Computed values

With MACE-MPA-0 (machine-learned potential), we obtain for Zn3CdAs4O14 (P1) (remark: doubtful: the cell and its end members may not have kept one structure) a formation energy referenced to the C2/c phases of Zn₂As₂O₇ and Cd₂As₂O₇ of 6.726 meV atom⁻¹.